DFT results

compound & space group & case & theory & remark & result & observed \\
\hline
trigonal Mg$_4$Ta$_2$O$_9$(0001) on top of orthorhombic GeSe(100) & - & - & r2SCAN+rVV10 with HSE06 band edges & - & hole barrier from Mg$_4$Ta$_2$O$_9$ into GeSe -1.81 eV; electron barrier from GeSe into Mg$_4$Ta$_2$O$_9$ 2.75 eV & - \\
tetragonal Cd$_3$HgTe$_4$ & I-42m & - & r2SCAN and r2SCAN+rVV10 & - & ε$_s$ 12.9 & - \\
tetragonal Ga$_2$PtLaGe & I4mm & - & r2SCAN & - & unscreened plasma energy of the conduction electrons 4.12 eV; energy of the lowest-lying plasmon 14.45 eV; solar absorptance at zero transmittance 43 %; visible light transmission (VLT) through a 10 nm film 21 %; spectral extent of optical hyperbolicity 0.00 eV; mean interband ε″ (800–2500 nm) 34 & - \\
FeF3 & P6322 & wavelength: 193 & HSE06 with independent particles, at long wavelengths & - & zero-frequency refractive index n(0) from HSE06 bands in the IPA 1.59; Δn(ω→0) (IPA on HSE06 bands) 0.028 & FeF3 (rhombohedral, R-3c): refractive index = 1.54 (single crystal, at 525 nm) \\
ZrPd2Zn2 & C2/m & - & r2SCAN & - & 46 component of the elastic stiffness tensor in Voigt notation -24.7 GPa & - \\
monoclinic Cu$_5$Pt$_2$ & C2/c & - & HSE06 & - & calculated bandgap energy 0.00 eV & - \\
tetragonal TaTiO$_4$ & P-42$_1$m & - & r2SCAN+U & - & G 103 GPa; Young's modulus 269 GPa & - \\
orthorhombic Sn$_2$RhMg$_8$ & Immm & - & r2SCAN & - & reflectance at 450 nm 66 %; reflectance at 550 nm 67 %; reflectance at 633 nm 64 %; reflectance at 650 nm 64 % & - \\
monoclinic Ge$_2$TeS$_2$ & Cc & holes & HSE06 + SOC & - & maximum S²σ/τ at room temperature for abs(S) ≥ 100 μV/K 8.6 ×10¹⁰ W/(m K² s) & - \\
Li3Rh2Ge & P-3m1 & - & r2SCAN & - & crystallographic density D$_x$ 6.26 g/cm³; decomposition energy ΔE$_d$ (compound minus competing phases) 77 meV atom⁻¹; cohesive energy (E$_{coh}$) 3.64 eV/atom; electronic density of states at the Fermi level N(E$_F$) 0.23 per eV per atom & - \\
rhombohedral Bi$_2$Ti$_3$ & R-3m & - & r2SCAN & - & N(E) within ~0.2 eV of E$_F$ 0.689 states/eV per atom & - \\
InP2S6 & R3 & - & r2SCAN+rVV10 & without LO-TO splitting & highest phonon wavenumber at q = 0 (without LO–TO splitting) 568 1/cm & - \\
tetragonal ZnIr$_9$Mn$_2$ & P4/mmm & - & r2SCAN & - & calculated electronic band gap E$_g$ with SOC included 0.00 eV & - \\
SiO$_2$(101) (P4$_1$2$_1$2) on top of trigonal Ba$_5$Nb$_4$O$_{15}$(0001) & - & - & r2SCAN+rVV10 with HSE06 band edges & - & hole barrier from SiO$_2$ into Ba$_5$Nb$_4$O$_{15}$ -3.69 eV; electron barrier from Ba$_5$Nb$_4$O$_{15}$ into SiO$_2$ -0.238 eV & - \\
monoclinic Rh$_2$Sr$_2$P & C2/c & - & r2SCAN & - & reflectance at 450 nm 41 %; reflectance at 550 nm 52 %; reflectance at 633 nm 53 %; reflectance at 650 nm 53 % & - \\
tetragonal zirconium silicate (ZrSiO$_4$) & I4$_1$/amd & vacancy-H pair (V$_{\mathrm{O}}$–H$_{\mathrm{i}}$) & PBE0 & the atom fills the vacancy & transition level (3+/+) above E$_v$ 2.68 eV; transition level (+/-) above E$_v$ 5.80 eV & - \\
cubic NaBrO3 & P2_13 & - & B3LYP & - & shear modulus (isotropic average) 16.5 GPa; tensile modulus (isotropic) 41.0 GPa; orientation-averaged Poisson's ratio 0.244; stiffness matrix element C11 49.3 GPa; stiffness matrix element C12 15.4 GPa; stiffness matrix element C13 15.4 GPa & shear modulus = 16.69 GPa (cubic, single crystal, 300 K, Hill average of single-crystal constants, adiabatic, ultrasonic pulse), Poisson's ratio = 0.265 (cubic, single crystal, 298 K, Hill average of single-crystal constants, adiabatic, ultrasonic pulse), C11 = 54.5 GPa (cubic, single crystal, 298 K), C12 = 17 GPa (single crystal, 298 K, ultrasonic) \\
tetragonal SrAu$_2$O$_4$(112) covered by rhombohedral CaCN$_2$(01-12) & - & - & r2SCAN+rVV10 & - & work of separation 1.23 J/m²; minimum interfacial distance 1.46 Å; interface dipole Δ -1.86 eV & - \\
orthorhombic sodium bis(oxalato)borate (NaBC$_4$O$_8$) & Cmcm & (101) surface plane, terminated by 2 O, with 2 O and 2 C beneath & r2SCAN & - & surface energy γ 0.14 J/m² & - \\
SrMg2Rh & Cmcm & - & r2SCAN & - & unscreened plasma energy of the conduction electrons 3.97 eV; lowest bare plasma energy over all polarisations 3.31 eV; energy of the lowest-lying plasmon 7.11 eV; plasmonic quality factor −ε$_1$/ε$_2$ at 633 nm 0.60; solar absorptance at zero transmittance 36 %; visible light transmission (VLT) through a 10 nm film 34 % & - \\
tetragonal AgYTe$_2$ & P-42$_1$m & - & r2SCANh & - & ε$_s$ 16.4 & - \\
cubic U$_3$CaK$_4$O$_{12}$ & Im-3m & electrons & r2SCAN + SOC & The undoped crystal's own electrons and holes change the coefficient by 10 μV/K or more up to 10¹⁸ per cm³ at 900 K, and the second set's often at heavier doping and lower temperature too. Those values hang on the gap, and on giving electrons and holes the same relaxation time. r2SCAN usually makes a gap too narrow; The electrons are so heavy that they may hop rather than move in bands, which the calculation assumes & max. power factor/τ (T = 300 K) 3.1 ×10¹⁰ W/(m K² s); max. power factor/τ (T = 600 K) 4.1 ×10¹⁰ W/(m K² s); max. power factor/τ (T = 900 K) 5.3 ×10¹⁰ W/(m K² s) & - \\
HZO (HfZrO$_4$) & Pc & Al-H pair (Al$_{\mathrm{Zr}}$–H$_{\mathrm{i}}$), ordered alloy & PBE0 & - & donor level (+/0) above E$_v$ 0.87 eV; transition level (0/2-) above E$_v$ 4.81 eV & - \\
Pa-3 PdAs2(100) on I-42m Ag2ZnSnS4(001) & - & - & r2SCAN+rVV10 & this method failed a lab check: work of separation & work of separation 0.621 J/m² & - \\
tetragonal NiCo$_2$Mo & I-4m2 & - & PET-OMat-S (machine-learned potential) & - & lowest zone-center optical phonon frequency (negative if imaginary) 172.7 1/cm & - \\
SrPd11Si & C2/m & - & r2SCAN & - & volume per atom 16.4 A^3/atom & - \\
MnCr(PO4)2 & P21/m & - & r2SCAN+U & - & P a-axis RMS displacement at 298 K 0.068 Å; RMS atomic displacement (P, b axis, 298 K) 0.066 Å; root mean square atomic displacement (P, ∥ c, 298 K) 0.060 Å; O a-axis RMS displacement at 298 K 0.081 Å; RMS atomic displacement (O, b axis, 298 K) 0.087 Å; root mean square atomic displacement (O, ∥ c, 298 K) 0.080 Å & - \\
monoclinic Ga$_3$PdY$_3$ & C2/m & - & r2SCAN & - & interband part of Im ε(ω) at a photon energy of 3 eV 8.2; interband part of Im ε(ω) at a photon energy of 5 eV 8.8 & - \\
tetragonal Zn$_4$Tm$_8$Ba$_5$O$_{21}$ & I4/m & - & r2SCAN & - & average volume of barium atoms by Bader partitioning 22.6 Å^3; average volume of thulium atoms by Bader partitioning 11.9 Å^3; average volume of zinc atoms by Bader partitioning 9.3 Å^3; average volume of oxygen atoms by Bader partitioning 13.1 Å^3 & - \\
rhombohedral TaScMg$_2$O$_6$ & R3 & (0001) in-plane biaxial strain of +1.5% & MACE-MPA-0 (machine-learned potential) & - & strain energy per atom 5.039 meV atom⁻¹; average in-plane stress (tensile positive) 4.676 GPa & - \\
D0c AlPt$_3$ & - & Pb dopant on a Pt site (PbPt) (site 1 of 2), 1 of 24 replaced & r2SCAN & - & cell parameter a 5.543 Å; c 7.836 Å; average distance from the impurity site to the 12 nearest atoms 2.855 Å; atomic volume change ΔΩ/Ω$_0$ 2.002 % & - \\
monoclinic Ag$_4$SeF & P2$_1$/m & - & r2SCAN & - & plasma frequency 2.38 eV; rms electron group velocity at E$_F$ 4.04 ×10⁵ m/s; ρ$_0$ × λ 38.5 ×10⁻¹⁶ Ω m²; min. plasma freq. 1.60 eV; largest principal value of ω$_p$ 2.73 eV; resistivity × MFP along the best axis 27.1 ×10⁻¹⁶ Ω m² & - \\